Computed values

crystal & symmetry & method & result \\
\hline
CsCl-type RuSi & Pm-3m, no. 221 & RPBE & volume of the unit cell (2 atoms) 25.64 Å³ \\
LaPSe & Pnma & HSE & volume of the unit cell 592.7 Å³; number of atoms in the cell 24 \\